Formula, Space group, Method, Conventional cell volume (4 atoms) [Å³], Volume per atom [Å³]
ZnRuNb2, P4/mmm, PET-OMAD-S (machine-learned potential), 62.71, 15.68